La3NdNi2Ti2O12 [P-1] | r²SCAN | unit cell volume: 482.8 Å³ | number of formula units Z: 2 | volume per atom: 12.07 Å³
magnesium zinc fluoride MgZn₂F₆ [P3̄1m] | GGA-PBEsol | volume of the unit cell: 100.6 Å³ | number of formula units Z: 1
Co₂HfMn₂Si₄Zr [C222] | r²SCAN+rVV10 | unit cell volume: 270.6 Å³ | number of formula units Z: 2
intermetallic Na₆ZnTl₂ [C2/m] | GGA-PBE | unit cell volume: 542.5 Å³ | number of atoms in the cell: 18
magnesium titanium carbide MgTi₃C [Pm3̄m] | PET-MAD-S 1.6 (machine-learned potential) | conventional cell volume (5 atoms): 76.66 Å³
rhodium zinc boride Rh₆Zn₅B [Immm] | r²SCAN | volume of the conventional unit cell: 305.3 Å³ | number of atoms in the cell: 24
AsF₈K₂ [C2/m] | r²SCAN | cell volume V (Z = 2): 373.3 Å³
cadmium lead sulfide CdPbS₂ [R3m] | r²SCAN+SOC | cell volume (hexagonal axes): 713.4 Å³ | number of formula units Z: 6